SrHgRe2O8 (C2/m); r2SCAN+rVV10; energy above the hull (EAH) 93 meV per atom; cohesive energy 5.38 eV/atom; ρ 4.96 g/cm3; ΔH_f (incl. SOC) -1.903 eV/atom
La2Mo2O9 (P1); DFT (r2SCAN); energy above the hull (EAH) 22 meV per atom; cohesive energy 6.31 eV/atom; ρ 5.44 g/cm3
Se2Cl2 (P2_1/c, no. 14); r2SCAN+rVV10; energy above the hull (EAH) 41 meV per atom; cohesive energy 2.30 eV/atom; ρ 3.31 g/cm3
SrHgOSe (P6_3mc, no. 186); DFT (r2SCAN); energy above the hull (EAH) 88 meV per atom; cohesive energy 3.47 eV/atom; ρ 6.78 g/cm3; ΔH_f (incl. SOC) -1.568 eV/atom
Ba8RhPt2 (C2/m, no. 12); r2SCAN+rVV10; energy above the hull (EAH) 91 meV per atom; cohesive energy 3.62 eV/atom; ρ 5.17 g/cm3; ΔH_f (incl. SOC) -0.330 eV/atom
Na2YAcF8 (I-4m2, no. 119); DFT (r2SCAN); energy above the hull (EAH) 52 meV per atom; cohesive energy 5.37 eV/atom; ρ 4.86 g/cm3; ΔH_f (incl. SOC) -3.970 eV/atom
Ba2PbUO6 (Fm-3m, no. 225); DFT (r2SCAN); energy above the hull (EAH) 115 meV per atom; cohesive energy 5.77 eV/atom; ρ 7.53 g/cm3; ΔH_f (incl. SOC) -2.829 eV/atom
FeP3 (P-1); DFT (r2SCAN); energy above the hull (EAH) 28 meV per atom; cohesive energy 4.06 eV/atom; ρ 4.50 g/cm3
AmCm3V4O16 (C222); DFT (r2SCAN); energy above the hull (EAH) 0.0 meV per atom; cohesive energy 6.37 eV/atom; ρ 7.01 g/cm3; total magnetic moment 1 μB per formula unit; ΔH_f (incl. SOC) -3.128 eV/atom
BaSrNCl (R-3m); r2SCAN+rVV10; energy above the hull (EAH) 9 meV per atom; cohesive energy 4.27 eV/atom; ρ 4.58 g/cm3
C9H12OS5 (P-1, no. 2); r2SCAN+rVV10; energy above the hull (EAH) 168 meV per atom; cohesive energy 4.35 eV/atom; ρ 1.68 g/cm3
CaSnCl6 (C2/m, no. 12); r2SCAN+rVV10; energy above the hull (EAH) 20 meV per atom; cohesive energy 3.47 eV/atom; ρ 2.87 g/cm3; ΔH_f (incl. SOC) -1.770 eV/atom
SnP4O12 (C2/c); DFT (r2SCAN); energy above the hull (EAH) 20 meV per atom; cohesive energy 5.16 eV/atom; ρ 3.27 g/cm3; ΔH_f (incl. SOC) -2.167 eV/atom
Tl2HgI2Br2 (Ama2, no. 40); r2SCAN+rVV10; energy above the hull (EAH) 18 meV per atom; cohesive energy 2.29 eV/atom; ρ 6.76 g/cm3; ΔH_f (incl. SOC) -0.625 eV/atom
BaPdO3 (P6_3/mmc, no. 194); DFT (r2SCAN); energy above the hull (EAH) 25 meV per atom; cohesive energy 4.57 eV/atom; ρ 6.54 g/cm3
Rb2Pb2S3 (C2/c, no. 15); r2SCAN+rVV10; energy above the hull (EAH) 0.0 meV per atom; cohesive energy 3.40 eV/atom; ρ 5.07 g/cm3; ΔH_f (incl. SOC) -0.915 eV/atom
Cs3Nd2DyO6 (C2/m); DFT (r2SCAN) (remark: 4f levels left out); energy above the hull (EAH) 8 meV per atom; ρ 6.65 g/cm3
Eu2TeI2 (P-3m1); r2SCAN+rVV10; energy above the hull (EAH) 10 meV per atom; cohesive energy 3.93 eV/atom; ρ 5.70 g/cm3; ΔH_f (incl. SOC) -1.875 eV/atom
TlCaVCl6 (P312, no. 149); r2SCAN+U+rVV10; energy above the hull (EAH) 45 meV per atom; ρ 3.23 g/cm3; ΔH_f (incl. SOC) -1.788 eV/atom
K3NaPu2O9 (P-3m1, no. 164); DFT (r2SCAN); energy above the hull (EAH) 47 meV per atom; cohesive energy 4.68 eV/atom; ρ 5.60 g/cm3; ΔH_f (incl. SOC) -2.379 eV/atom
Mn3Cr3Ti2O16 (P1, no. 1); r2SCAN+U; energy above the hull (EAH) 101 meV per atom; ρ 4.40 g/cm3
AgBr3 (R-3m, no. 166); r2SCAN+rVV10; energy above the hull (EAH) 42 meV per atom; cohesive energy 2.09 eV/atom; ρ 4.79 g/cm3
K2TlPaS4 (P2/m, no. 10); r2SCAN+rVV10; energy above the hull (EAH) 18 meV per atom; cohesive energy 4.42 eV/atom; ρ 4.71 g/cm3; ΔH_f (incl. SOC) -1.485 eV/atom
Ag2PdF5 (Immm, no. 71); DFT (r2SCAN); energy above the hull (EAH) 7 meV per atom; cohesive energy 3.14 eV/atom; ρ 6.14 g/cm3